Computed values

r2SCAN+rVV10 and r2SCAN gives BiSbS3 [C2/m] a wavenumber of the most intense infrared band of 223 cm^-1, an intensity of the strongest IR band of 1058 km/mol, an infrared intensity sum of 3783 km/mol and a highest polar longitudinal optical phonon frequency of 324 cm^-1.
r2SCAN+rVV10 shifted to the HSE06 gap predicts that LaCuTe2 [P2/m] has a calculated onset–gap separation (E_onset − E_gap) of 0.45 eV, an absorption threshold for vertical transitions at α = 10 μm⁻¹ of 1.95 eV, a linear absorption coefficient (direct transitions, 589 nm) of 15 per μm and a photovoltaic efficiency limit of a 0.5 μm film from direct optical transitions of 19.5 %.
DFT-HSE06 predicts that the complex formed by P at the Si position and a Si vacancy defect in zircon (ZrSiO4) (remark: P_Si–v_Si can rearrange into a lower defect) has a metastable transition level ε(0/-) measured from the VBM of 2.77 eV, a metastable transition level ε(0/-) measured down from the CBM of 3.68 eV, a metastable transition level ε(-/2-) measured from the VBM of 2.55 eV, a metastable transition level ε(-/2-) measured down from the CBM of 3.90 eV, a metastable transition level ε(2-/3-) measured from the VBM of 2.49 eV and a metastable transition level ε(2-/3-) measured down from the CBM of 3.96 eV.
DFT-r2SCAN gives Y5Ga2Te [I4/mcm] a Curie point T_c of 329 K, a magnetic transition temperature (MFA) of 435 K, a Weiss temperature of 430 K and a width of the magnon spectrum of 578 meV.
r2SCAN+DMFT at 600 K with a fixed double counting predicts that Ga3Ni6CoLi2 [P-3m1, trigonal] (double counting: fixed, bands: r2scan, kelvin: 600) has a percentage of magnetic-ion-derived states at the poorer edge of the DMFT gap E_g, reported as 0 if E_g is zero or set by a wide band of 0.00 %.
DFT-r2SCAN predicts that Fe3CoAs8 [P2/m] has a Fe 3d projected DOS at the Fermi level (states/eV per Fe atom) of 0.22, a Co 3d projected DOS at the Fermi level (states/eV per Co atom) of 0.13, an As 4s projected DOS at the Fermi level (states/eV per As atom) of 0.009 and an As 4p projected DOS at the Fermi level (states/eV per As atom) of 0.072.
r2SCAN+rVV10 predicts that C32H24Br4N8O10Zn [P-1, triclinic] has an elastic stiffness C45 of 2.1 GPa, an elastic stiffness C46 of -1.2 GPa and an elastic stiffness C56 of -3.0 GPa.
DFT-r2SCAN gives MnBi2Na3S6 [C2/m, monoclinic] a volume of 22 Å3/atom.
DFT-r2SCAN predicts that SrNa2P4O12 [P4/nbm, tetragonal] (T/K = 600) has a 50% thermal conductivity accumulation frequency of 90 cm^-1 and a 90% thermal conductivity accumulation frequency of 789 cm^-1.
r2SCAN+rVV10 predicts that AuLaBaSe3 [Cmcm, orthorhombic] has an electric field gradient (EFG) V_zz at barium nuclei of -2.69 ×10²¹ V/m², a Ba-site field-gradient asymmetry parameter of 0.52, an absolute value of eQV_zz/h at the barium nucleus of 15.4 MHz, a Ba NQR frequency ν_NQR (highest line) of 8.02 MHz, an electric field gradient (EFG) V_zz at lanthanum nuclei of 3.32 ×10²¹ V/m² and a La-site field-gradient asymmetry parameter of 0.37.
DFT-r2SCAN gives CrLaSe3 [Pnma, orthorhombic] a phonon band centre of 150 cm^-1, a Debye temperature from the first moment of the phonon density of states of 287 K, a width of the largest phonon bandgap of 18 cm^-1, a ZPE of 27.8 meV atom⁻¹ and a constant-volume specific heat capacity at 298 K of 0.278 J/g·K.
DFT-PBEsol gives Sn at the S position (4-fold site) in AlAgS2 [P3m1, trigonal] (1 of 18 replaced) (remark: doubtful) a net spin magnetization integrated over the cell of 0.215 μB and a highest spin moment of any atom of 0.043 μB.
DFT-r2SCAN predicts that θ-TaN [P-6m2] (at 300 K) has a median phonon mean free path for heat conduction of 1100 nm, a median group velocity of heat-carrying phonons of 2.7 km/s and a median phonon lifetime (heat-carrying modes) of 210 ps.
DFT-r2SCAN predicts that Al3ScTh2 [P63/mmc, hexagonal] has a real part of the dielectric function at 633 nm of -8.6 and an imaginary part of the relative permittivity at 633 nm of 30.
PET-MAD-S 1.6 (machine-learned potential) predicts that ordered Cs0.5Rb0.5CdP [P4mm, tetragonal] has a lowest q = 0 optical phonon frequency ν_opt (minus sign if imaginary) of 62.88 cm^-1, an average lattice thermal conductivity at 300 K of 1.879 W/mK, a lattice thermal conductivity perpendicular to the c axis at 300 K of 2.398 W/mK, a κ_L along the c axis at 300 K of 0.840 W/mK and a κ_l,avg (300 K, no isotope scattering) of 1.893 W/mK.
DFT-HSE06 gives Ge6SSe4Te [P3m1, trigonal] a calculated band-gap energy of 0.5 eV.
DFT-r2SCAN predicts that Fe2La2C3 [C2/m, monoclinic] has a bulk modulus K of 102 GPa.
DFT-HSE06 gives Cd2MgK3Cl9 [P-3m1, trigonal] a calculated minimum direct band gap of 4.23 eV and a calculated band gap with SOC of 4.16 eV.
DFT-r2SCAN predicts that CmPt2 [Fd-3m, cubic] has a mean Bader volume per curium atom of 18.6 Å3 and a Bader volume averaged over Pt sites of 19.3 Å3.
r2SCAN+rVV10 predicts that ordered Mg0.375Cd0.375Zn0.25S [R3m, rhombohedral] has a volume of 23 Å3/atom.
DFT-r2SCAN gives Cu2Mn2Ca3As4 [P-3m1, trigonal] a ΔE_hull of 1 meV atom⁻¹, a cohesive energy of 3.84 eV atom⁻¹ and a ρ of 4.82 g/cc.
DFT-r2SCAN predicts that Ni5La2Si4 [Fmmm, orthorhombic] has a heat of formation of -0.7 eV atom⁻¹.
DFT (LDA) gives CsAlF4 [P4/mmm] (on the lattice of RbAlF4) a lowest q = 0 optical phonon frequency ν_opt (minus sign if imaginary) of 104.5 cm^-1.
DFT-r2SCAN gives Mn5S8 [C2/m, monoclinic] a saturation magnetisation μ_0M_s of 0.44 T and a spin polarization P at the Fermi energy of 100 %.